Computed values

Crystal	System	Functional	Remark	Wire-grid polarizer transmittance at 365 nm [%]	n_film(365 nm)	Thin-film extinction coefficient (k) at λ = 365 nm
half-Heusler RuTaSb	gap: HSE06, wavelength: 365, period: 100, width: 30, height: 150	an index that was given by hand	with an index that was given by hand	58	4.02	2.49